With r2SCAN meta-GGA, we obtain for ScTaCr<sub>4</sub> (F-43m, cubic) an unscreened free-electron (Drude) plasma energy of 3.93 eV, a position of the lowest plasmon resonance of 10.32 eV, a plasmonic quality factor −ε<sub>1</sub>/ε<sub>2</sub> at 633 nm of 0.26, a solar absorptance α<sub>s</sub> (opaque) of 36 %, a VLT (10 nm film) of 11 % and an interband ε<sub>2</sub> averaged over 800–2500 nm of 44.
Calculations on Y<sub>2</sub>Pd<sub>5</sub>Ga<sub>5</sub> (Pmmm, orthorhombic) with r2SCAN meta-GGA yield an unscreened free-electron (Drude) plasma energy of 4.88 eV, a lowest principal unscreened plasma frequency of 4.64 eV, a position of the lowest plasmon resonance of 13.20 eV, a plasmonic quality factor −ε<sub>1</sub>/ε<sub>2</sub> at 633 nm of 0.58, a solar absorptance α<sub>s</sub> (opaque) of 35 % and a VLT (10 nm film) of 42 %.
Calculations on Sc<sub>2</sub>TiRh<sub>5</sub>B<sub>2</sub> (P4/mbm, tetragonal) with r2SCAN meta-GGA yield an unscreened free-electron (Drude) plasma energy of 3.40 eV, a lowest principal unscreened plasma frequency of 1.29 eV, a position of the lowest plasmon resonance of 13.80 eV, a solar absorptance α<sub>s</sub> (opaque) of 47 %, a VLT (10 nm film) of 26 % and a spectral width of the hyperbolic regime of 0.00 eV.
Calculations on cubic ScRuCu4 (F-43m, No. 216) with r2SCAN meta-GGA yield an unscreened free-electron (Drude) plasma energy of 2.45 eV, a position of the lowest plasmon resonance of 7.79 eV, a solar absorptance α<sub>s</sub> (opaque) of 34 %, a VLT (10 nm film) of 13 % and an interband ε<sub>2</sub> averaged over 800–2500 nm of 58.